First-principles data

(110) Heusler ZrCu$_2$In surface, 6.7 Å film | HSE06 hybrid DFT (remark: doubtful: it includes the strain energy of another functional's geometry) | γ$_{surf}$: 1.6 J/m2
Mn6CoRu [Cmmm] | r2SCAN meta-GGA | minimum Mn–Co interatomic distance: 2.54 Å | minimum Mn–Mn interatomic distance: 2.61 Å | minimum Mn–Ru interatomic distance: 2.61 Å
Au6 Sc1 Zn6 [#71] | r2SCAN meta-GGA | imaginary part of the interband dielectric function at 0.5 eV: 145 | imaginary part of the interband dielectric function at 0.75 eV: 91 | imaginary part of the interband dielectric function at 1 eV: 50 | imaginary part of the interband dielectric function at 1.25 eV: 34 | imaginary part of the interband dielectric function at 1.5 eV: 22 | imaginary part of the interband dielectric function at 2 eV: 19
Fe1 S5 U2 [#15] | r2SCAN meta-GGA | average Bader volume of Fe: 10.6 Å3 | average Bader volume of U: 18.7 Å3 | average Bader volume of S: 23.1 Å3
tetragonal RuO$_2$(100) on top of tetragonal ZnSb$_2$O$_6$(100), fit 3 | r²SCAN+rVV10 | shortest nearest-neighbor distance across the interface: 1.97 Å | interfacial dipole energy: -0.941 eV
Ta4NbW4 [I4/mmm] | r2SCAN meta-GGA | elastic constant C$_{11}$: 356 GPa | elastic constant C$_{12}$: 182 GPa | elastic constant C$_{13}$: 193 GPa | elastic constant C$_{33}$: 358 GPa | elastic constant C$_{44}$: 60.3 GPa | elastic constant C$_{66}$: 57.4 GPa
cubic perovskite SrSiO$_3$, -2.4% uniaxial strain along [110] | PET-MAD-S 1.6 (machine-learned potential) | E(ε) − E(0): 7.642 meV per atom | σ (uniaxial, tension positive): -10.58 GPa
Cs2TiI2Br4 [I4/mmm] | r²SCAN+rVV10 | V$_{zz}$ at the Cs nucleus: 1.51 ×10²¹ V/m² | EFG asymmetry parameter η at the Cs site: 0.00 | Cs quadrupolar coupling constant C$_Q$ (absolute value): 0.125 MHz | highest NQR transition frequency for Cs: 0.027 MHz | V$_{zz}$ at the Ti nucleus: 1.73 ×10²¹ V/m² | EFG asymmetry parameter η at the Ti site: 0.00
Cu1 F6 Pb1 Tl2 [#2] | r2SCAN meta-GGA | ΔE to next VB (same spin): 0.58 eV
Ag1 Al1 Y1 [#62] | r2SCAN meta-GGA | volume-specific absorption cross-section σ$_{abs}$/V of a small sphere in H₂O (400–700 nm): 24 μm²/μm³ | volume-specific absorption cross-section σ$_{abs}$/V of a small sphere in H₂O (700–1350 nm): 6.3 μm²/μm³
(111) cubic BaF$_2$ surface, F termination above Ba, from the bulk band edges | HSE06 hybrid DFT | surface IP: 8.9 eV
Al1 Ca1 In1 S4 [#63] | r2SCAN meta-GGA (remark: without LO-TO splitting) | top zone-centre optical mode: 467 cm⁻¹
Ba2 O6 Y1 Zr1 [#12] | r2SCAN meta-GGA | mean atomic volume: 16 Å³/atom
wurtz-stannite Ag$_2$CdSiS$_4$, -0.8% biaxial strain in the (010) plane | DFT (PBEsol) | lowest zone-centre optic mode frequency (negative when imaginary): 32.25 cm⁻¹
As1 Cs4 H5 O16 Se3 [#4] | r2SCAN meta-GGA | CBM effective mass: 0.61 mₑ
Mo3 Nb4 Re1 [#47] | r2SCAN meta-GGA | average Bader volume of Nb: 14.4 Å3 | average Bader volume of Mo: 18.0 Å3 | average Bader volume of Re: 20.7 Å3